r2SCAN meta-GGA gives Y4Sn2Ge (C2/m) an electrons per atom (filled shells, Y 4d) of 2.0, a band centre from the Fermi level (filled shells, Y 4d) of -1.89 eV, an electrons per atom (filled shells, Sn 5s) of 1.4, a band centre from the Fermi level (filled shells, Sn 5s) of -7.56 eV, an electrons per atom (filled shells, Sn 5p) of 3.1 and a band centre from the Fermi level (filled shells, Sn 5p) of -2.27 eV.
r2SCAN+rVV10 gives Sr3As2 (I-42d) a distance to the next valence band of 0.00 eV.
r2SCAN+rVV10 gives Ba1 Br12 Pb5 (#12) an electrons per atom (filled shells, Ba 5p) of 6.0, a band centre from the valence band top (filled shells, Ba 5p) of -11.56 eV, an electrons per atom (filled shells, Pb 6s) of 2.0, a band centre from the valence band top (filled shells, Pb 6s) of -6.41 eV, an electrons per atom (filled shells, Pb 6p) of 1.4 and an electrons per atom (filled shells, Br 4p) of 5.4.
r2SCAN meta-GGA predicts that PtAgB (R-3m) has a field gradient Vzz (Ag) of -1.92 ×10²¹ V/m², a field gradient's asymmetry (Ag) of 0.00, a field gradient Vzz (B) of -0.63 ×10²¹ V/m², a field gradient's asymmetry (B) of 0.00, a quadrupole coupling size (B) of 0.614 MHz and a highest NQR line (B) of 0.307 MHz.
r2SCAN meta-GGA gives Li1 Nd1 O6 Ti2 (#26) (300 K) a frequency below which heat is carried (50%) of 61 cm-1 and a frequency below which heat is carried (90%) of 220 cm-1.
r2SCAN+rVV10 predicts that Ge1 I8 Na3 Tl3 (#166) has a volume of 39 Å³/atom.
r2SCAN+rVV10 gives C14H9BrO3S (#4) an energy above hull of 304 meV/atom, a cohesive energy of 5.18 eV/atom and a density of 1.87 g/cm³.
r2SCAN meta-GGA predicts that Ge2 Rh1 Sc2 (#127) has a field gradient Vzz (Sc) of -1.23 ×10²¹ V/m², a field gradient's asymmetry (Sc) of 0.53, a quadrupole coupling size (Sc) of 6.57 MHz, a highest NQR line (Sc) of 1.37 MHz, a field gradient Vzz (Rh) of -4.37 ×10²¹ V/m² and a field gradient's asymmetry (Rh) of 0.00.
r2SCAN meta-GGA gives Ta2Ni9Ga (P4/mmm) a permittivity at 633 nm (ε1) of 5.3 and a permittivity at 633 nm (ε2) of 34.
PBE0 predicts that spinel ZnGa2O4 has a lattice constant a of 8.334 Å. As measured, it has a = 8.34 Å (H1_1 (spinel type), diffraction).
r2SCAN meta-GGA gives Ir1 Ni1 Ru1 (#44) a mean Bader basin volume (Ni) of 10.0 Å³, a mean Bader basin volume (Ru) of 13.1 Å³ and a mean Bader basin volume (Ir) of 15.3 Å³.
r2SCAN+rVV10 predicts that Br2 Ce1 Se2 (#12) has a volume of 31 Å³/atom.
r2SCAN meta-GGA gives YAuOTe (Cmme) a volume of 21 Å³/atom.
HSE06 + spin-orbit coupling gives holes in witherite (BaCO3) (Pnma) a Seebeck coefficient at 300 K (doping 1e+18 per cm³) of 715 μV/K, a Seebeck coefficient at 300 K (doping 1e+19 per cm³) of 516 μV/K, a Seebeck coefficient at 300 K (doping 1e+20 per cm³) of 320 μV/K and a Seebeck coefficient at 300 K (doping 1e+21 per cm³) of 132 μV/K.
r2SCAN+U gives FeSiO3 (C2/c) a bulk modulus of 84 GPa. Experimentally, it has a bulk modulus of 113 GPa (clinoferrosilite, C2/c, single crystal, isothermal, third-order Birch-Murnaghan fit, high-pressure phase extrapolated to zero pressure, high-pressure single-crystal XRD).
r2SCAN + spin-orbit coupling predicts that conduction electrons in Cd1 O1 (#160) (remark: The undoped crystal's own electrons and holes change the coefficient by 10 μV/K or more up to 10¹⁸ per cm³ at 300 K, up to 10¹⁸ at 600 K and up to 10¹⁹ at 900 K, and the second set's often at heavier doping and lower temperature too. Those values hang on the gap, and on giving electrons and holes the same relaxation time. r2SCAN usually makes a gap too narrow. HSE06 gives these bands a gap of 1.05 eV) has a Seebeck coefficient at 900 K (doping 1e+18 per cm³) of -99 μV/K and a Seebeck coefficient at 900 K (doping 1e+19 per cm³) of -105 μV/K.